Q: What does PET-MAD-S 1.6+D3(BJ) (machine-learned potential) give for chalcopyrite GaCuS$_{2}$ [I$\bar{4}$2d]?
A: The cell volume is 293.3 Å³ and the number of formula units Z is 4.

Task: estimate the DFT-r2SCAN result for HfRhGa [P-62m].
Answer: conventional cell volume (9 atoms) 148.1 Å³ and volume per atom 16.46 Å³

Task: estimate the DFT-PBEsol result for Ni2B [I4/mcm].
Answer: volume of the unit cell 101.9 Å³ and number of atoms in the cell 12

Q: What does DFT (LDA) give for 1T-SnSe2 [P-3m1]?
A: The conventional cell volume (Z = 1) is 73.69 Å³.

Q: What does DFT-PBEsol give for Pt2Ge3Si [Aem2]?
A: The conventional cell volume is 404.6 Å³ and the number of formula units Z is 4.

Task: estimate the r²SCAN+SOC result for Zr$_{2}$HfBa$_{3}$Sb$_{6}$ [C2/m].
Answer: conventional cell volume 780.9 Å³ and number of atoms in the cell 24

Task: estimate the r²SCAN+rVV10 result for Zn$_{2}$TeS [Cm].
Answer: unit cell volume 375.2 Å³, number of atoms in the cell 16 and volume per atom 23.45 Å³

Q: What does r²SCAN+rVV10 give for MgSb$_{2}$Se$_{2}$S$_{2}$ [R$\bar{3}$m]?
A: The unit cell volume (hexagonal axes) is 502.3 Å³ and the number of atoms in the cell is 21.